DFT results

AgCrO4 (space group Cmcm); DFT (r2SCAN); g(E_F): 0.069 per eV per atom
CaMg3Si4O12 (space group C2); DFT (r2SCAN) (remark: without LO-TO splitting); highest Γ-point phonon frequency: 1056 cm-1
LuCo3Be2 (space group P6/mmm), (11-20) surface; DFT (r2SCAN); specific surface energy: 2.36 J/m²
TlCoNbSe3 (space group P2_1/m); DFT (r2SCAN); thallium electric field gradient (V_zz): 9.97 ×10²¹ V/m²; quadrupole asymmetry parameter for thallium: 0.80; cobalt electric field gradient (V_zz): 5.01 ×10²¹ V/m²; quadrupole asymmetry parameter for cobalt: 0.86; magnitude of C_Q(Co): 50.9 MHz; highest pure quadrupole resonance frequency of cobalt: 10.0 MHz